| compound | space group | case | theory | remark | result |
|---|---|---|---|---|---|
| Cu1 Mo1 Pd14 | P4/mmm | - | r2SCAN | - | Re(ε) at 633 nm -19; imaginary permittivity ε″ at 633 nm 23 |
| MgZn2O3 | I4/mmm | +0.8% biaxial strain in the (001) plane | PBEsol | - | frequency of the lowest Γ-point optical mode (negative values denote imaginary frequencies) 123.2 1/cm; average lattice thermal conductivity at 300 K 11.17 W/(m·K); κL perpendicular to c at 300 K 12.18 W/(m·K); Tr(κL)/3 at 300 K with zero isotopic mass variance 11.30 W/(m·K) |
| inverse perovskite Sr3SbN | - | p-type transport | HSE06 + SOC | - | absolute Seebeck coefficient S(T = 600 K) at doping level N = 1e+18 cm⁻³ 492 μV K⁻¹; absolute Seebeck coefficient S(T = 600 K) at doping level N = 1e+19 cm⁻³ 298 μV K⁻¹; absolute Seebeck coefficient S(T = 600 K) at doping level N = 1e+20 cm⁻³ 138 μV K⁻¹; absolute Seebeck coefficient S(T = 600 K) at doping level N = 1e+21 cm⁻³ 61 μV K⁻¹ |
| B1 Fe1 | Cmcm | (001)-plane biaxial strain: +2.4% | HSE06 | doubtful: the cells may be in different spin or electronic states, so their differences needn't come from the stated change; without LO-TO splitting | maximum zone-center phonon frequency (no LO-TO splitting) 915 1/cm |
| Ba1 H5 Ir1 | Pna21 | - | r2SCAN | - | hull distance 0.0 meV atom⁻¹; cohesive energy per atom 3.56 eV atom⁻¹; D_calc 6.87 g cm⁻³; E_form (SOC) -0.584 eV atom⁻¹ |
| NaScCr2O8·2H2O | C2/c | - | r2SCAN | - | Sc quadrupolar coupling constant CQ (absolute value) 2.82 MHz; maximum scandium nuclear quadrupole resonance (NQR) frequency 0.585 MHz; EFG tensor eigenvalue Vzz for Cr 0.94 ×10²¹ V/m²; (Vxx − Vyy)/Vzz at the Cr site 0.88; Cr quadrupolar coupling constant CQ (absolute value) 3.39 MHz; maximum chromium nuclear quadrupole resonance (NQR) frequency 1.90 MHz |
| Zn2VPO7 | C2/m | random-alloy phase | HSE06 | - | computed band gap 3.99 eV |
| CoO | R-3m | - | r²SCAN+U | - | conduction-band effective mass parallel to the ab plane 1.5 m0; electron effective mass along [001] 2.4 m0 |
| Al3 La1 Zn2 | C2/m | - | r2SCAN | - | ratio of absorption cross-section to particle volume for a small sphere suspended in water at wavelengths of 400 to 700 nm 10 μm²/μm³; ratio of absorption cross-section to particle volume for a small sphere suspended in water at wavelengths of 700 to 1350 nm 3.3 μm²/μm³ |
| Nb2Au3 | I4/mmm | - | r2SCAN | - | imaginary part of the dielectric constant due to interband transitions at 3 eV 11; imaginary part of the dielectric constant due to interband transitions at 5 eV 8.8 |
| Ba1 Bi2 Ni1 | Cmcm | - | r²SCAN+rVV10 | metallic, and in good metals electrons carry most of the heat | Pugh ratio (K/G) 2.27; longitudinal speed of sound 3.12 km/s; transverse elastic wave velocity vt 1.64 km/s; average elastic wave velocity vm 1.84 km/s; Debye temperature θD 180 K; minimum lattice thermal conductivity 0.38 W/(m·K) |
| Pd15 Sn1 Y4 | P4/mmm | - | r2SCAN | - | mean Bader basin volume V_Bader of Y 13.2 Å³; mean Bader basin volume V_Bader of Pd 18.0 Å³; mean Bader basin volume V_Bader of Sn 15.6 Å³ |
| Ga1 P1 Se4 | P21/c | - | r²SCAN+rVV10 | - | minimum phosphorus–selenium bond distance d_min 2.22 Å; minimum gallium–selenium bond distance d_min 2.40 Å |
| Ge1 Mn1 O6 Pt1 | P-31c | - | r²SCAN+U | - | average net Bader charge per Mn atom 2.04 e; average net Bader charge per Pt atom 1.70 e; average net Bader charge per Ge atom 2.55 e; average net Bader charge per O atom -1.05 e |
| glassy SiAlO$_{x}$N$_{y}$ (Si:Al = 53:47, O:N = 75:25) | - | - | r²SCAN+rVV10 | a learned potential made the glass | glass-limit thermal conductivity at 300 K from Cahill's formula 1.4 W/(m·K); Cahill-Pohl minimum thermal conductivity at high temperature 1.8 W/(m·K); longitudinal wave velocity 7.87 km/s; shear wave speed 4.45 km/s |
| Lu2VO5 | P21/m | - | r²SCAN+U | - | max. atomic moment 0.73 μ_B; saturation magnetisation μ_0M_s 0.00 T; energy change from FM to the most stable non-FM ordering -8 meV per magnetic atom |